* Co4SnSb12 in Im-3: PBE total spin moment 0.00 μB/formula unit
* rhombohedral Sc3Hg4C in R-3: r²SCAN total magnetic moment per formula unit 0.00 μB
* hexagonal CeRh6Si4 in P-6m2: PBEsol magnetic moment per formula unit 0.00 μB
* orthorhombic HfCo5 in Cmmm: r²SCAN net magnetic moment 6.94 μB/formula unit
* trigonal Co3NiSiSn in P3m1: PBEsol (remark: another spin order may be lower) net magnetic moment 1.64 μB/formula unit
* orthorhombic La2NiO4 in Cmce: HSE06 (remark: doubtful: the run may have ended in a false, metastable or unconverged electronic or spin state; other calculations of this phase find no net moment) total magnetic moment 0.55 μB per formula unit
* rhombohedral V2Se3Te in R3m: r2SCAN+rVV10 (remark: another spin order may be lower) net magnetisation per formula unit 2.00 Bohr magnetons
* tetragonal RbSc2NTe2 in P4/mmm: r²SCAN net magnetisation per formula unit 0.00 Bohr magnetons
* tetragonal LaMnNiC2 in I-4m2: r²SCAN total magnetic moment 0.00 μB per formula unit
* hexagonal CsNi27Ge9Te18 in P-6m2: r2SCAN+rVV10 net magnetic moment 0.00 μB per formula unit
* orthorhombic TlVO2 in P2_12_12_1: r²SCAN (remark: another spin order may be lower) net magnetic moment 2.0 μB per formula unit
* monoclinic HSF in P2_1: r²SCAN magnetic moment 0.00 μB/formula unit
* orthorhombic Sc6O in Pnma: r²SCAN total magnetic moment 0.00 μB per formula unit
* monoclinic CsFeTi2O6 in C2/c: r2SCAN+U magnetic moment 0.00 μB per formula unit
* AgIn3TeSe4 in P1: r2SCAN+rVV10 total magnetic moment 0.00 μB per formula unit
* orthorhombic CeBr3 in Cmcm: TASK (remark: other calculations of this phase find no net moment) total spin moment 1.00 μB/formula unit
* triclinic MoFe4 in P-1: PBEsol (remark: another spin order may be lower) total magnetic moment 8.19 μB/formula unit
* Rb2GeBr6 in Fm-3m: PBE net magnetisation per formula unit 0.00 Bohr magnetons
* Cu2ZrBr6 in P-3: r2SCAN+rVV10 total spin moment 0.00 μB per formula unit
* Fe2O3 in C2/c: r2SCAN+U magnetic moment 0.00 μB/formula unit
* hexagonal Co2Ge in P-62m: HSE06 (remark: doubtful: the cell isn't fully relaxed; another spin order may be lower) total magnetic moment 3.33 μB/formula unit
* cubic BAs in F-43m: r²SCAN net magnetisation per formula unit 0.00 Bohr magnetons
* hexagonal GdHg6In in P6_3/mmc: r²SCAN total spin moment 8.2 μB/formula unit
* monoclinic Zn2Al2S5 in P2_1: r²SCAN total magnetic moment 0.00 μB per formula unit
* tetragonal MnCu5As in P4/mmm: r2SCAN+rVV10 (remark: another spin order may be lower) magnetic moment per formula unit 4.50 μB
* marokite (CaMn2O4): r2SCAN+U+rVV10 net magnetisation per formula unit 0.00 Bohr magnetons
* triclinic Gd8AuGa7O24 in P-1: r²SCAN (remark: the magnetic order is undecided) magnetic moment per formula unit 0.00 μB
* rhombohedral Ca3N2H4 in R-3m: r2SCAN+rVV10 magnetic moment 0.00 μB/formula unit
* orthorhombic BeGeAs2 in Pca2_1: HSE06 total spin moment 0.00 μB per formula unit
* tetragonal BaRh2Ga2 in I4/mmm: r²SCAN net moment per formula unit 0.00 μB
* Zr7Ni6B8 in P6/m: PBE magnetic moment per formula unit 0.00 μB
* monoclinic NaV8S10 in Pm: r²SCAN (remark: the magnetic order is undecided) magnetic moment 0.99 μB/formula unit